DFT results

With r2SCAN+rVV10, we obtain for SrAl2Te4 [P4/nbm, no. 125] an rms displacement of Sr along c at 298 K of 0.150 angstrom, an rms displacement of Sr perpendicular to c at 298 K of 0.124 angstrom, an rms displacement of Al along c at 298 K of 0.096 angstrom, an rms displacement of Al perpendicular to c at 298 K of 0.120 angstrom, an rms displacement of Te along c at 298 K of 0.105 angstrom and an rms displacement of Te perpendicular to c at 298 K of 0.117 angstrom. With OFR2, we obtain for an In_{Ru} center in RuCoNi2Al4 [P4/mmm, no. 123] (1 of 4 replaced) (remark: doubtful: it includes the strain energy of another functional's geometry) a substitution energy E_sub of 3.47 eV.